DFT results

* monoclinic AlMo₂(BO₃)₃ (C2/c), u: 4.3, double counting: following, bands: r2scan, kelvin: 600: r2SCAN+DMFT at 600 K with U = 4.3 eV, paramagnetic PM-state E_gap (DMFT) 2.5 eV, maximum persistent local magnetic moment along one axis in the paramagnetic state (DMFT) 2.85 μ_B, largest single-axis instantaneous local moment from dynamical mean-field theory 2.99 μ_B
* monoclinic iron arsenide (FeAs₄) (C2/c): r2SCAN m*_DOS (electrons) 0.68 m0, effective DOS N_c (T = 300 K) 1.4e+19 cm⁻³, ΔE to next CB 0.03 eV, valence-band hole effective mass 1.0 m0, DOS effective mass m*_DOS (holes) 2.2 m0, effective DOS N_v (T = 300 K) 7.9e+19 cm⁻³
* orthorhombic silver bismuth oxide (AgBi₃O₆) (Cmc2₁): r2SCAN Ag 4d orbital occupancy per atom 9.5, centroid of the occupied Ag 4d PDOS (E_F = 0) -3.57 eV, Bi 6s orbital occupancy per atom 1.7, centroid of the occupied Bi 6s PDOS (E_F = 0) -8.90 eV, Bi 6p orbital occupancy per atom 1.3, centroid of the occupied Bi 6p PDOS (E_F = 0) -4.39 eV
* tetragonal hafnium telluride (Hf₃Te₂) (I4/mmm), scheme: MBD-FI, parts: layers: HSE06+MBD-FI (on r2SCAN+D4's structures) HSE06+MBD-FI exfoliation energy 31.4 meV/Å²
* trigonal strontium bismuth oxide (SrBi₂O₆) (P3̄1m): r2SCAN formation energy from the elements -1.49 eV atom⁻¹
* orthorhombic silver scandium hafnium sulfide (AgScHfS₄) (Imma), positive charge carriers (holes): r2SCAN + spin-orbit coupling (remark: The undoped crystal's own electrons and holes change the coefficient by 10 μV/K or more up to 10¹⁸ per cm³ at 900 K, and the second set's often at heavier doping and lower temperature too. Those values hang on the gap, and on giving electrons and holes the same relaxation time. r2SCAN usually makes a gap too narrow. HSE06 gives these bands a gap of 1.55 eV) maximum power factor divided by relaxation time at room temperature 11 ×10¹⁰ W/(m K² s), maximum power factor divided by relaxation time at 600 K 34 ×10¹⁰ W/(m K² s), maximum power factor divided by relaxation time at 900 K 55 ×10¹⁰ W/(m K² s)
* NaLi2MoO4 (P-42c): CHGNet 0.3.0 (machine-learned potential) (remark: doubtful: it relaxed to a cell whose proportions differ from the given one's by over 8%) average volume per atom 12.9 A^3/atom
* CdI2-type tin diselenide: derived from AMSET without the carriers' screening of phonons (r2SCAN's bands fitted to HSE06's, with spin-orbit coupling), and from the phonons' Boltzmann equation (r2SCAN+rVV10) n-type zT_max at 900 K with κ_lat extrapolated from 300 K 0.765
* orthorhombic barium gallium oxide (Ba₂Ga₂O₅) (Imma): r2SCAN (remark: doubtful) harmonic mean of the directional hole effective masses 1.877 m0
* rock-salt SrS (Fm-3m): r2SCAN+rVV10 effective mass of electrons 0.42 m0
* tetragonal Mg₂InSbN₄ (I4̄2m): r2SCAN B_0 133 GPa
* Cs2PbNb6Cl18 (R-3), (01-12) surface: the study of adsorption in HSE06 (starting from r2SCAN+rVV10's structures) CO adsorption energy (HSE06) -0.07 eV
* tetragonal calcium silver oxide (CaAg₂O₄) (I4₁/a), conduction electrons: HSE06 + spin-orbit coupling thermopower at 900 K for a doping level of 1e+18 cm⁻³ -704 uV/K, thermopower at 900 K for a doping level of 1e+19 cm⁻³ -506 uV/K, thermopower at 900 K for a doping level of 1e+20 cm⁻³ -310 uV/K, thermopower at 900 K for a doping level of 1e+21 cm⁻³ -128 uV/K
* double perovskite barium nickel tungstate: RPBE formation energy from the elements -2.12 eV atom⁻¹
* orthorhombic cesium copper magnesium fluoride (CsCuMgF₆) (Imma): r2SCAN shifted to the HSE06 gap threshold energy for direct absorption of 1 per micrometer 3.64 eV, theoretical onset energy in excess of the band gap E_g 0.04 eV, threshold energy for direct absorption of 10 per micrometer 3.96 eV, direct absorption coefficient at 589 nm 0.00 per μm, ideal solar cell efficiency for a 0.5 μm thick absorber with direct absorption only 0.6 %
* SrCuSF (P4/nmm), F vacancy: r2SCAN with HSE06 band edges unpaired electron number in the q = +1 state 0.00, unpaired electron number in the q = 0 state 1
* tetragonal intermetallic Ti₃Mo₂Cu (P4/mmm): r2SCAN average volume per atom 15.3 A^3/atom
* orthorhombic ordered Rb₀.₅K₀.₅Fe₂S₃ (Amm2): HSE06 theoretical direct band gap 2.50 eV
* orthorhombic intermetallic La₂Ni₅Ga₃ (Ibam): r2SCAN spectral width of the hyperbolic regime 0.00 eV, absorptive part ε_2 of the interband dielectric function averaged from 800 to 2500 nm 46
* fluorite calcium fluoride, substitutional O on the F site complexed with substitutional Na on the Ca site (OF–NaCa): HSE06 (remark: the host may rearrange around Na_Ca–O_F(+1); the host may rearrange around O_F(+1)) binding energy of the complex (positive = bound) for (Na_Ca-O_F)⁺¹ from Na_Ca⁰ + O_F⁺¹ 1.50 eV
* C10H8N2O7P2Sn3 (P-1): r2SCAN+rVV10 hole mass along the a-axis 0.57 m0
* Tl3AcPu2Se6 (C2/m): r2SCAN+rVV10 average volume per atom 31.2 A^3/atom
* monoclinic ordered Mn₂Co₄AlSn₀.₅Si₀.₅ (C2/m): PBEsol DOS within ~0.4 eV of E_F 0.494 states/eV per atom, near-E_F spin polarization 67.44 %, Voigt–Reuss–Hill shear modulus 108.5 GPa, VRH Young's modulus 278.7 GPa, frequency of the highest optical mode at Γ in the computed cell 362.5 cm^-1, maximum site-projected spin moment 2.883 μ_B
* trigonal Tl₂S (thallium(I) sulfide) (P3̄m1): PET-OMat-S (machine-learned potential) lowest zone-centre optic mode frequency (negative when imaginary) 39.64 cm^-1